Calculated properties

According to r2SCAN, ZrSi4 in Cmcm has a cell volume of 366.8 Å³ and a number of formula units Z of 4.
According to AM05, Y2Pt3Zn in R-3m has a unit cell volume (hexagonal axes, Z = 3) of 322.4 Å³.
According to PET-OMat-S (machine-learned potential), Lu2NiZn in Fm-3m has a unit-cell volume (Z = 4) of 309.2 Å³.
According to r2SCAN+rVV10, Ca5Tl4F2 in I4/mmm has a volume of the unit cell (22 atoms) of 532.4 Å³ and a volume per atom of 24.20 Å³.
At the PBEsol level, Cd2Rb2H4ClF in I4/mmm, #139 shows a unit cell volume of 349.4 Å³, a number of atoms in the cell of 20 and a volume per atom of 17.47 Å³.
According to r2SCAN, Ga4RhLaSiGe in P4mm, #99 has a volume of the conventional unit cell (8 atoms) of 149.0 Å³.
At the PET-OMAD-S (machine-learned potential) level, ordered In0.5Ga0.25Al0.25Sb in Pm, #6 shows a unit cell volume of 252.6 Å³, a number of atoms in the cell of 8 and a volume per atom of 31.57 Å³.
At the PET-OMat-S (machine-learned potential) level, wurtzite GaAs in P63mc shows a conventional cell volume of 95.26 Å³ and a number of formula units Z of 2.
According to CHGNet 0.3.0+D3(BJ) (machine-learned potential), chalcopyrite AlAgSe2 (remark: doubtful: it relaxed to a cell whose proportions differ from the given one's by over 8%) has a cell volume of 380.1 Å³, a number of formula units Z of 4 and a volume per atom of 23.76 Å³.
At the PET-OMat-S (machine-learned potential) level, PtCu in P4mm shows a volume of the unit cell of 82.59 Å³, a number of formula units Z of 3 and a volume per atom of 13.76 Å³.
At the r2SCAN level, In4Pt4La3 in Immm, #71 shows a unit cell volume (22 atoms) of 513.3 Å³.
According to PBEsol, InN in F-43m, #216 has a unit-cell volume (8 atoms) of 124.4 Å³.
At the HSE06 level, InAlZnTi3 in I4/mmm, #139 shows a conventional cell volume (Z = 4) of 402.0 Å³.
According to PET-OMAD-S (machine-learned potential), Al2RhMo5 in P-4m2, #115 has a unit cell volume (Z = 1) of 118.0 Å³.
At the r2SCAN+rVV10 level, TaOS in Pmmn, #59 shows a conventional cell volume of 102.1 Å³ and a number of atoms in the cell of 6.
According to r2SCAN, Fe8SbAs2P in Imm2 (remark: doubtful) has a unit-cell volume of 344.7 Å³ and a number of formula units Z of 2.
According to PET-OMAD-S (machine-learned potential), Au3CuBi2In2Sn in P3m1 has a unit cell volume (9 atoms) of 214.9 Å³ and a volume per atom of 23.88 Å³.
At the r2SCAN level, Ir5Mg3Si2 in P4/mbm, #127 shows a volume of the conventional unit cell of 299.6 Å³, a number of formula units Z of 2 and a volume per atom of 14.98 Å³.
At the PBE level, NiFeO2 in P4/mmm, #123 shows a unit cell volume (4 atoms) of 39.09 Å³.
According to PBEsol+D3, CuAu-ordered Ga2AsP in P-4m2 has a cell volume of 85.45 Å³ and a number of formula units Z of 1.
At the SevenNet-0 (machine-learned potential) level, CaO3 in Pmm2 (remark: doubtful: it relaxed to a cell whose proportions differ from the given one's by over 8%) shows a volume of the conventional unit cell of 43.61 Å³ and a number of atoms in the cell of 4.
At the PET-MAD-S 1.6 (machine-learned potential) level, ordered Ta0.2Nb0.8N in Amm2, #38 shows a cell volume V of 218.0 Å³ and a number of atoms in the cell of 20.
According to vdW-DF3-opt2, Tl5O2 in P-3m1 has a unit-cell volume of 167.0 Å³ and a number of formula units Z of 1.
According to PET-OMAD-S (machine-learned potential), YLi2SbTeSe3 in Pm, #6 has a unit cell volume (8 atoms) of 189.5 Å³ and a volume per atom of 23.69 Å³.
According to r2SCAN+rVV10, CrNbGe in P-62m, #189 has a unit cell volume (Z = 3) of 138.3 Å³ and a volume per atom of 15.37 Å³.
At the SevenNet-l3i5 (machine-learned potential) level, GaPtCa in P63/mmc, #194 shows a unit cell volume of 131.3 Å³ and a number of formula units Z of 2.
According to rev-vdW-DF2, W2Te3 in C2/m, #12 has a conventional cell volume (20 atoms) of 499.2 Å³.
At the LDA level, TiCuIn2S4 in Amm2, #38 shows a unit cell volume of 356.6 Å³ and a number of atoms in the cell of 16.
According to r2SCAN, Ti3K5ON5 in C2, #5 has a conventional cell volume of 1074 Å³ and a number of formula units Z of 4.
According to LDA, ordered Sn0.5Ge0.5O2 in F-43m, #216 has a conventional cell volume of 577.6 Å³ and a number of atoms in the cell of 24.
At the r2SCAN+rVV10 level, Tb2K3SbTe6 in C2/m, #12 shows a unit cell volume (24 atoms) of 842.9 Å³.
At the PBEsol level, PdNi2Co3FeMn in C2/m, #12 shows a cell volume V (Z = 4) of 361.9 Å³.